{"compound": "La5P4As", "space_group": "Immm", "method": "SevenNet-l3i5 (machine-learned potential)", "unit cell volume [Å³]": 560.5, "number of formula units Z": 2, "volume per atom [Å³]": 28.02}
{"compound": "CdZn2Te3", "space_group": "P63mc", "method": "DFT (PBEsol)", "cell volume V (Z = 2) [Å³]": 359.0}